Computed values

- BaMg5Cu2 (Immm): r²SCAN magnetic moment 0.00 μB/formula unit
- LiSr2BrO6 (Fm-3m): r²SCAN total spin moment per formula unit 0.00 μB
- KAuSe (Cmcm): r²SCAN+rVV10 net moment per formula unit 0.00 μB
- RbKCuVSe4 (P2/c): r²SCAN+rVV10 net magnetic moment 0.00 μB per formula unit
- Rh2FeGa (P4/mmm): r²SCAN+rVV10 (remark: other calculations of this phase find no net moment) net moment per formula unit 4.31 μB
- Ba4SnTe5 (Imm2): r²SCAN total magnetic moment 0.00 μB per formula unit
- Zr4V5 (I4/mmm): r²SCAN+D3(BJ) (remark: another spin order may be lower) magnetic moment 8.93 μB/formula unit
- NaPtIn (P-62m): GGA-PBE magnetic moment 0.00 μB/formula unit